Simulation summary

| Formula | Space group | Method | Result |
|---|---|---|---|
| SrSnSi3O9 | P-6c2 | DFT-r2SCAN | elastic constant (C11) 184 GPa; elastic constant (C12) 72.2 GPa; elastic constant (C13) 87.8 GPa; elastic constant (C33) 219 GPa; elastic constant (C44) 53.8 GPa |
| Sr12Zn6In | Im-3 | DFT-r2SCAN | elastic constant (C11) 29.1 GPa; elastic constant (C12) 13.7 GPa; elastic constant (C44) 11.1 GPa |
| Ca₂PtRhO₆ | C2/m, monoclinic | DFT-r2SCAN | elastic constant (C11) 234 GPa; elastic constant (C12) 106 GPa; elastic constant (C13) 128 GPa; elastic constant (C22) 371 GPa; elastic constant (C23) 72.9 GPa; elastic constant (C33) 356 GPa |
| EuAuAl | Pnma | DFT-r2SCAN | elastic constant (C11) 117 GPa; elastic constant (C12) 42.6 GPa; elastic constant (C13) 56.9 GPa; elastic constant (C22) 122 GPa; elastic constant (C23) 57.7 GPa; elastic constant (C33) 92.4 GPa |